Ti5Mo2Rh (space group Pbam) by r2SCAN → unit cell volume 253.9 Å³, number of atoms in the cell 16
lithium vanadium tungsten oxide (Li2V3WO8) (space group C2/m, no. 12) by r²SCAN+U → unit cell volume (28 atoms) 300.4 Å³
ZnGa4O4(PO4)2 (space group I-4) by r2SCAN → unit cell volume 514.1 Å³, number of formula units Z 2
lead zirconium oxide (PbZrO3) (space group P4mm, no. 99) by PBE → unit cell volume 74.87 Å³, number of formula units Z 1
β-CrO(OH) (space group Pmn21, no. 31) by HSE06 → unit cell volume 62.16 Å³, number of atoms in the cell 8, volume per atom 7.770 Å³
titanium chromium molybdenum nitride (TiCr2MoN4) (space group Pmm2, no. 25) by SevenNet-0 (machine-learned potential) → unit cell volume 74.57 Å³, number of atoms in the cell 8
intermetallic Ti2Co3Pt3 (space group P63/mmc, no. 194) by PBE → unit cell volume 219.7 Å³, number of formula units Z 2, volume per atom 13.73 Å³
calcium tin nitride (CaSnN2) (space group R-3m, no. 166) by PET-OMat-S (machine-learned potential) → unit cell volume (hexagonal axes, 12 atoms) 236.5 Å³, volume per atom 19.71 Å³
LaAlCN2O2 (space group P3m1, no. 156) by SevenNet-l3i5 (machine-learned potential) → unit cell volume 92.47 Å³, number of formula units Z 1
Tl2CoMnCl6 (space group P4/mmm) by r²SCAN+U+rVV10 → unit cell volume 238.7 Å³, number of atoms in the cell 10
intermetallic CaTiFe4 (space group F-43m, no. 216) by PBEsol (remark: doubtful) → unit cell volume 328.2 Å³, number of formula units Z 4
intermetallic SrZn5 (space group P6/mmm, no. 191) by r2SCAN → unit cell volume (6 atoms) 109.1 Å³
Mo2SiP (space group P4mm, no. 99) by rVV10 → unit cell volume 57.21 Å³, number of formula units Z 1
W4S4Se3Te (space group Pm, no. 6) by GFN1-xTB (tight binding) (remark: doubtful: it relaxed to a cell whose proportions differ from the given one's by over 8%) → unit cell volume (12 atoms) 214.5 Å³
In2Al3As4Sb (space group R3m, no. 160) by PET-OMAD-S (machine-learned potential) → unit cell volume (hexagonal axes, 30 atoms) 785.3 Å³
Pb5S2Se2Te (space group C2/m) by PBEsol → unit cell volume 567.3 Å³, number of formula units Z 2, volume per atom 28.37 Å³